Simulation summary

P₂Se (P2₁/m, No. 11), at 600 K; r2SCAN+rVV10; upper cut-off frequency enclosing 50% of the integrated spectral thermal conductivity κ(ω) 62 cm⁻¹; upper cut-off frequency enclosing 90% of the integrated spectral thermal conductivity κ(ω) 191 cm⁻¹
GdNbO4 (P2/c); r2SCAN meta-GGA; electric field gradient Vzz at Gd -6.69 ×10²¹ V/m²; Gd quadrupolar asymmetry parameter ηQ 0.69; unsigned quadrupole coupling constant (QCC) of Gd 205 MHz; highest pure quadrupole resonance frequency of gadolinium 111 MHz; electric field gradient Vzz at Nb -12.0 ×10²¹ V/m²; Nb quadrupolar asymmetry parameter ηQ 0.14
GdLu7O12 (I212121); r2SCAN meta-GGA; single-crystal elastic constant C11 241 GPa; single-crystal elastic constant C12 119 GPa; single-crystal elastic constant C13 119 GPa; single-crystal elastic constant C22 241 GPa; single-crystal elastic constant C23 119 GPa; single-crystal elastic constant C33 243 GPa
C₈H₁₂BiCu₂I₅N₄ (P1̄, No. 2); r2SCAN+rVV10; effective mass of electrons at an angle of 4° to the crystallographic c axis 1.9 m0; electron mass 4° off the a-axis 3.2 m0
cubic cobalt diselenide (Pa3̄, No. 205); r2SCAN meta-GGA; average linear thermal expansion coefficient at 1000 K 13.4 ppm/K; average linear thermal expansion coefficient at 1300 K 13.3 ppm/K
CaMgSb₂ (I4/mmm, No. 139); PET-OMAD-S (machine-learned potential); mean atomic volume 27 Å³/atom
amorphous As8Te84Se8; r2SCAN+rVV10 (remark: a learned potential made the glass; this method failed its lab check; its conductivities tend to be low); κAF at 600 K 0.146 W/mK
ScPt₂Zn (I4/mmm, No. 139), neutral Zn vacancy (V_Zn), 32-atom cell, from the pure elements; r2SCAN+rVV10; defect formation energy 1.5 eV